Calculated properties

Task: estimate the HSE06 result for Cs2K(CO3)2 in C2/m.
Answer: sizes of the largest moments within atomic spheres (O) 0.11 μB